First-principles data

Q: What does r²SCAN+rVV10 with HSE06 band edges give for a rhenium substitutional on tungsten in 2H-WSe$_2$ in P6$_3$/mmc (at the chemical potential limit most favorable to the defect)?
A: The defect formation energy at the valence band maximum (q = +1) is -0.01 eV, the defect formation energy at the valence band maximum (q = 0) is 1.06 eV and the defect formation energy at the valence band maximum (q = -1) is 2.45 eV.

Q: What does PBEsol give for CuCrO$_2$ in P6$_3$/mmc (under biaxial strain of -1.5% in the (0001) plane)?
A: The (0001) out-of-plane strain is 0.889 %.